Simulation summary

According to HSE06+D3, C26H18Se2 [P-1] has a unit-cell volume (Z = 2) of 989.0 Å³.

According to PET-OMat-S (machine-learned potential), orthorhombic titanium niobium vanadium silicide Ti2NbVSi4 [Pmm2, orthorhombic] has a unit-cell volume of 118.5 Å³ and a number of formula units Z of 1.